Gd6TaO12 (space group R-3); r²SCAN (remark: another spin order may be lower); total spin moment per formula unit 41.00 μB
TiIrBr6 (space group C2/c, #15); PBE+rVV10L (remark: another spin order may be lower); total spin moment per formula unit 1.00 μB
Fe4PtPd2Ni3 (space group P4mm, #99); r²SCAN (remark: another spin order may be lower); total spin moment per formula unit 15.30 μB
Na2SrLa2ZrTi2O11 (space group P4bm); r²SCAN; total spin moment per formula unit 0.00 μB
TiFeCoSi (space group P4222, #93); optB86b-vdW (remark: another spin order may be lower); total spin moment per formula unit 0.86 μB
lithium trivanadate (space group P21/m, #11); r²SCAN; total spin moment per formula unit 0.00 μB
La4Pt3Ge4 (space group C2/m, #12); r²SCAN; total spin moment per formula unit 0.00 μB
Fe13Ni3 (space group P4/mmm, #123); WC (remark: another spin order may be lower); total spin moment per formula unit 34.85 μB
Rb2ReBr6 (space group Fm-3m, #225); HSE (remark: not the ground state); total spin moment per formula unit 3.00 μB
Fe4O5 (space group Cmcm, #63); PBE0 (remark: the magnetic order is undecided); total spin moment per formula unit 4.53 μB
Tl3SrHgTa3O14 (space group R-3m); r²SCAN+rVV10; total spin moment per formula unit 0.00 μB
Co5O6 (space group C2/m, #12); r²SCAN+U+rVV10 (remark: the magnetic order is undecided); total spin moment per formula unit 7.00 μB
LiFe2OCl5 (space group Cm, #8); r²SCAN+U+rVV10; total spin moment per formula unit 0.00 μB
ScNiGe (space group Pnma); r²SCAN; total spin moment per formula unit 0.00 μB
Mg2Zr5O12 (space group P1, #1); GGA-PBE; total spin moment per formula unit 0.00 μB
MnFeCoPd3Ni6 (space group Pm, #6); GGA-PBEsol (remark: another spin order may be lower); total spin moment per formula unit 13.27 μB
NaLiAl2Te4 (space group I-42m, #121); HSEsol; total spin moment per formula unit 0.00 μB
BiSbMnFeO6 (space group R3, #146); MS2 (remark: doubtful: the run may have ended in a false, metastable or unconverged electronic or spin state; another spin order may be lower); total spin moment per formula unit 5.17 μB
TiCr3O6 (space group R3, #146); HSEsol (remark: another spin order may be lower); total spin moment per formula unit 2.0 μB
Ba4IrO6 (space group R-3c, #167); r²SCAN; total spin moment per formula unit 0.00 μB
LaYFe2Si4 (space group Amm2, #38); r²SCAN; total spin moment per formula unit 0.00 μB
NaMn2SbTe (space group I41md, #109); r²SCAN+rVV10; total spin moment per formula unit 0.00 μB
titanium silicon carbide (space group P63/mmc, #194); HSE06+D3; total spin moment per formula unit 0.00 μB
Y2CoNi4Si3 (space group P-4m2, #115); r²SCAN (remark: doubtful; another spin order may be lower); total spin moment per formula unit 2.37 μB